Calculated properties

With PBEsol on HSE06 bands, we obtain for p-type carriers in alpha-B (remark: Along at least one direction, the mobility isn't converged; The power factor isn't converged with the carriers' mesh of wavevectors) a conductivity effective mass m*a (300 K) of 0.20 m₀ and a conductivity effective mass along the c axis at 300 K of 2.2 m₀.